Formula	Symmetry	Theory	Remark	Result
CsRbBr2F2	I4mm	r²SCAN	-	cell volume V (12 atoms) 347.4 Å³; volume per atom 28.95 Å³
MgAg2SnTe4	P-42m, tetragonal	r²SCAN	-	unit cell volume 268.3 Å³; number of atoms in the cell 8; volume per atom 33.54 Å³
GaAl2BAs4	Pm	PET-OMAD-S (machine-learned potential)	-	unit cell volume (8 atoms) 162.1 Å³
CaY2Te3	P63/mmc, hexagonal	r2SCAN+rVV10	-	conventional cell volume (12 atoms) 359.2 Å³
dihafnium nitride (Hf2N)	R-3m, rhombohedral	BLYP	-	cell volume (hexagonal axes, Z = 3) 144.9 Å³
Pt3Zn5	Cmmm, orthorhombic	r²SCAN	-	unit cell volume 226.2 Å³; number of atoms in the cell 16; volume per atom 14.14 Å³
Ba2B10O17	P-1, triclinic	r2SCAN0	-	unit cell volume (58 atoms) 616.5 Å³
Sn3S2I2	C2/m, monoclinic	PET-MAD-S 1.6 (machine-learned potential)	-	unit cell volume 480.0 Å³; number of atoms in the cell 14
TiMo2Al	F-43m, cubic	DFT-LDA	-	volume of the conventional unit cell (Z = 4) 238.8 Å³
MgZn3Te4	Pnma, orthorhombic	r2SCAN+rVV10	-	unit cell volume 953.0 Å³; number of formula units Z 4
CsRbCd2As2	P4mm, tetragonal	PET-MAD-S 1.6 (machine-learned potential)	-	unit cell volume 185.9 Å³; number of atoms in the cell 6
Li3Fe2O5	C2/c, monoclinic	r2SCAN+U	-	unit-cell volume 340.0 Å³; number of atoms in the cell 40
Ba2V2Se5	Cmcm, orthorhombic	r²SCAN	-	volume of the conventional unit cell 1042 Å³; number of atoms in the cell 36; volume per atom 28.94 Å³
RbGdHfO4	P-421m, tetragonal	r²SCAN	-	conventional cell volume (Z = 4) 441.3 Å³
GeSi2O6	P212121, orthorhombic	r²SCAN	-	cell volume (72 atoms) 1095 Å³
cobalt diphosphide (CoP2)	P21/c, monoclinic	r²SCAN	-	volume of the unit cell 155.2 Å³; number of atoms in the cell 12
Ga2AlNAs2	Pm, monoclinic	GGA-PBE	-	volume of the conventional unit cell 225.6 Å³; number of formula units Z 2
ScIrSbTe5	C2/m, monoclinic	r2SCAN+rVV10	-	unit cell volume (Z = 12) 2712 Å³; volume per atom 28.25 Å³
niobium (Nb)	-	GGA-PBE	-	conventional cell volume 36.13 Å³; number of atoms in the cell 2
Ba3SrZnCd	Amm2, orthorhombic	GGA-PBEsol	-	cell volume V 487.8 Å³; number of atoms in the cell 12
Au2RuO6	P-1, triclinic	r2SCAN+rVV10	-	unit cell volume (18 atoms) 267.7 Å³
TaLiS2	P63/mmc	GGA-PBEsol	-	volume of the conventional unit cell (Z = 2) 146.9 Å³
Tl3InNp2S6	C2/m, monoclinic	r2SCAN+rVV10	-	volume of the unit cell 629.3 Å³; number of formula units Z 2
TiVWCo	Imm2, orthorhombic	HSEsol	-	volume of the conventional unit cell (Z = 2) 105.7 Å³
Ho5In3	Cmmm, orthorhombic	GGA-PBEsol	-	unit-cell volume (Z = 2) 415.8 Å³
Pt3Ni2GeSi4	Amm2, orthorhombic	SevenNet-0 (machine-learned potential)	doubtful: it relaxed to a cell whose proportions differ from the given one's by over 8%	volume of the conventional unit cell (20 atoms) 294.1 Å³
Ba2Zn2OSe2F2	I4/mmm, tetragonal	SevenNet-l3i5 (machine-learned potential)	-	unit-cell volume 360.1 Å³; number of formula units Z 2; volume per atom 20.01 Å³
Zr4O	Pm-3m, cubic	r2SCAN+rVV10	-	unit cell volume 93.48 Å³; number of formula units Z 1; volume per atom 18.70 Å³
PdSn3P4	Amm2, orthorhombic	GGA-PBEsol	-	cell volume 383.8 Å³; number of formula units Z 2
cotunnite (PbCl2)	Pnma	HSE	-	unit-cell volume (12 atoms) 331.1 Å³
CuBS2	P21, monoclinic	r²SCAN	-	cell volume (32 atoms) 451.2 Å³
CoNiH2	P4/mmm	PET-OMat-S (machine-learned potential)	-	unit cell volume (Z = 1) 25.52 Å³; volume per atom 6.380 Å³